Calculated properties

According to PBEsol, AlGa2SbAs2 (space group No. 44) has a cell volume of 298.5 Å³ and a number of formula units Z of 2. At the PBEsol level, copper (Cu) (space group No. 139) shows a cell volume (2 atoms) of 22.65 Å³ and a volume per atom of 11.32 Å³. According to MACE-MPA-0+D3(BJ) (machine-learned potential), AlScGaInO6 (space group No. 8) has a cell volume (20 atoms) of 236.4 Å³. According to r2SCAN, Fe14Y2B (space group No. 136) has a cell volume (Z = 4) of 913.9 Å³.